DFT results

DD-RSH-CAM run on cubic SrTiO3 (#221), nickel-on-strontium substitution (remark: The perfect crystal gains by a distortion that a defect or a carrier set off in another calculation, so it is probably unstable at 0 K, and these numbers are for the undistorted form) finished: reorganization energy for hole capture by the q = 0 defect = 1.15 eV, free-to-bound emission linewidth at room temperature (hole capture in charge state 0) = 0.65 eV